{"formula": "Cd1 Pd10 Zn1", "sg": "C2/m, No. 12", "xc": "PBEsol", "lowest optical phonon at the zone centre (negative if imaginary) [cm⁻¹]": 92.71}
{"formula": "NaHoP2O7", "sg": "P21/c", "case": "at 300 K", "xc": "r2SCAN", "cubic forces at classical thermal displacements percent of harmonic": 13, "four phonon percent of heat carrying phonons scattering": 21, "tunnelling percent of conductivity": 30}
{"formula": "B2 Lu1 Ru3", "sg": "P6/mmm, No. 191", "xc": "r2SCAN", "reflectance (450 nm) [%]": 45, "reflectance (550 nm) [%]": 44, "reflectance (633 nm) [%]": 62, "reflectance (650 nm) [%]": 65}
{"formula": "Li2 Pt1 Sb1", "sg": "F-43m, No. 216", "xc": "SevenNet-0 (machine-learned potential)", "formation energy [eV/atom]": -0.67}
{"formula": "Co1 Mn1 Ni1 V1", "sg": "Pmmm, No. 47", "xc": "MACE-MPA-0 (machine-learned potential)", "lowest optical phonon at the zone centre (negative if imaginary) [cm⁻¹]": 158.1}
{"formula": "N2 Zr3", "sg": "R3m, No. 160", "case": "(11-20) facet, thickness t = 9.6 Å", "xc": "HISS", "theoretical band gap [eV]": 0.00}
{"formula": "Ga9 Mg1 Sc2", "sg": "P4/mmm, No. 123", "xc": "r2SCAN", "permittivity at 633 nm (ε1)": -24, "permittivity at 633 nm (ε2)": 37}
{"formula": "Ge1 Pd1 S2 Te1", "sg": "C2/m, No. 12", "xc": "r²SCAN+rVV10", "electron density of states mass [m_e]": 1.3, "effective density of conduction states at 300 K [per cm³]": 3.6e+19, "distance to the next conduction band [eV]": 0.03, "hole mass [m_e]": 0.89, "hole density of states mass [m_e]": 1.3, "effective density of valence states at 300 K [per cm³]": 3.7e+19}
{"formula": "Dy1 Er3 Na4 Se8", "sg": "R-3m, No. 166", "xc": "r²SCAN+rVV10", "distance to the next valence band [eV]": 0.00}
{"formula": "Ag2MnTi2S6", "sg": "P-31m", "xc": "r2SCAN", "mean Bader basin volume (Ag) [Å³]": 18.3, "mean Bader basin volume (Mn) [Å³]": 10.6, "mean Bader basin volume (Ti) [Å³]": 8.9, "mean Bader basin volume (S) [Å³]": 24.2}
{"formula": "B2 RuAl", "sg": "Pm-3m, No. 221", "xc": "PBEsol", "electron-phonon coupling constant λ": 0.358, "electrons' mean free path at 300 K [nm]": 9.000}
{"formula": "CaAu", "sg": "Pnma", "xc": "r2SCAN", "field gradient Vzz (Ca) [×10²¹ V/m²]": -1.20, "field gradient's asymmetry (Ca)": 0.75, "quadrupole coupling size (Ca) [MHz]": 1.18, "highest NQR line (Ca) [MHz]": 0.238}
{"formula": "La3 N3 Pd2 Si2", "sg": "I4/mmm, No. 139", "case": "Al_{Si} defect, 1 of 10 replaced", "xc": "MACE-MPA-0 (machine-learned potential)", "substitution energy [eV]": 0.39}
{"formula": "B2 F8 Mg1", "sg": "C2/m, No. 12", "xc": "r²SCAN+rVV10", "mean electron effective mass [m_e]": 0.63}
{"formula": "Fe2VO3(PO4)", "sg": "Cm", "xc": "HSE06", "sizes of the largest moments within atomic spheres (Fe) [μB]": 3.45, "sizes of the largest moments within atomic spheres (V) [μB]": 0.11}
{"formula": "Cs3 K1 S6 Th2", "sg": "C2/m, No. 12", "xc": "HSE06", "theoretical band gap [eV]": 2.91}